[DFT (PBEsol)] GaYTe2 (Amm2) (remark: without LO-TO splitting): highest-frequency Γ mode without LO–TO splitting = 202 1/cm